Calculated properties

When Ti4N5 (space group No. 87) is calculated with r²SCAN+DMFT at 600 K with no U on the anions, the DMFT-calculated visible light transmission (VLT) through a 10 nm layer is 43.1 %, the solar absorptance αs of the smooth metallic surface (DMFT) is 63 %, the DMFT absorption coefficient at 633 nm is 14.2 per μm, the reflectivity at 633 nm (DMFT) is 30 % and the calculated paramagnetic-state gap in the dynamical mean-field theory calculation of optical properties is 0.0 eV.